Simulation summary

orthorhombic TaVCo2As2 [Pmn2_1]; r2SCAN; volume of the unit cell 159.6 Å³; number of formula units Z 2
tetragonal ordered In0.5Al0.5BAs2 [I-42m]; r2SCAN; volume of the unit cell 306.9 Å³; number of atoms in the cell 16
ZrNiSn [P63mc]; r2SCAN; volume of the unit cell 110.9 Å³; number of formula units Z 2
cubic TaSi [Fm-3m]; CHGNet 0.3.0 (machine-learned potential); volume of the unit cell 130.5 Å³; number of atoms in the cell 8
double perovskite caesium silver indium bromide; PBEsol; volume of the unit cell (Z = 4) 1300 Å³; volume per atom 32.51 Å³
orthorhombic RhAsTe [Pmn2_1]; r2SCAN-L; volume of the unit cell 125.6 Å³; number of atoms in the cell 6
Nb5GaSn3 [P63/mcm]; r2SCAN; volume of the unit cell 335.5 Å³; number of atoms in the cell 18
trigonal CaBiAsO6 [P312]; r2SCAN; volume of the unit cell 118.6 Å³; number of formula units Z 1
rhombohedral AgIn2 [R-3m]; HSE06; volume of the unit cell (hexagonal axes) 209.5 Å³; number of formula units Z 3
chalcopyrite cadmium tin diarsenide; PET-OMat-S (machine-learned potential); volume of the unit cell (16 atoms) 473.7 Å³
orthorhombic Ta2Se5 [Pmmn]; rVV10; volume of the unit cell 455.7 Å³; number of atoms in the cell 14
tetragonal ordered TiMnCoSn0.5Ge0.5 [P-4m2]; MACE-MPA-0 (machine-learned potential); volume of the unit cell 107.7 Å³; number of atoms in the cell 8; volume per atom 13.46 Å³
MnFe4Pt3Ni4 [Pmmm]; HSE06 (remark: doubtful: it relaxed to a cell whose proportions differ from the given one's by over 8%); volume of the unit cell (Z = 1) 159.6 Å³
WBr2Cl [Fddd]; r2SCAN+U; volume of the unit cell (Z = 16) 1885 Å³
1T-platinum disulphide; r2SCAN+rVV10; volume of the unit cell (3 atoms) 56.04 Å³; volume per atom 18.68 Å³
orthorhombic K4Pd2H6BrCl [Imm2]; PBEsol; volume of the unit cell 508.7 Å³; number of atoms in the cell 28
rhombohedral ordered Hf0.5Ti0.5C [R-3m]; r2SCAN; volume of the unit cell (hexagonal axes, 12 atoms) 136.0 Å³
monoclinic La3SiPI2 [P2_1/m]; r2SCAN+rVV10; volume of the unit cell (Z = 2) 483.3 Å³
hexagonal Lu2Fe3Si [P6_3/mmc]; r2SCAN; volume of the unit cell (12 atoms) 186.7 Å³; volume per atom 15.56 Å³
monoclinic InGaAlAsSb2 [Cm]; PBE; volume of the unit cell (24 atoms) 716.6 Å³
cubic ordered Si0.5Sn0.5 [Pm-3m]; LDA; volume of the unit cell (2 atoms) 40.54 Å³
monoclinic ordered La4AlSbSe0.5S1.5 [C2/m]; PBEsol; volume of the unit cell (32 atoms) 919.1 Å³; volume per atom 28.72 Å³
orthorhombic NaBa2O [Cmme]; r2SCAN+rVV10; volume of the unit cell (16 atoms) 710.7 Å³; volume per atom 44.42 Å³
K2TeO4 [I4/mmm]; r2SCAN; volume of the unit cell (Z = 2) 207.9 Å³
Mg2SBr2 [P-3m1]; r2SCAN+rVV10; volume of the unit cell (Z = 1) 113.4 Å³
rhombohedral Na2CaGeCl6 [R3]; MACE-MPA-0 (machine-learned potential); volume of the unit cell (hexagonal axes) 800.5 Å³; number of atoms in the cell 30
trigonal LiAuB2C2 [P-3m1]; r2SCAN+rVV10; volume of the unit cell (6 atoms) 62.22 Å³; volume per atom 10.37 Å³
Cs4KCuO2S [P4/mmm]; PBEsol; volume of the unit cell 294.1 Å³; number of formula units Z 1
hexagonal NbSn2 [P6_422]; r2SCAN; volume of the unit cell 186.4 Å³; number of formula units Z 3
monoclinic Hg5Cl4 [C2/m]; r2SCAN+rVV10; volume of the unit cell 957.2 Å³; number of formula units Z 4
monoclinic ordered AlP0.4As0.6 [C2]; GFN1-xTB (tight binding); volume of the unit cell (20 atoms) 429.5 Å³
monoclinic GdPuBr6 [C2]; r2SCAN+rVV10; volume of the unit cell (16 atoms) 575.2 Å³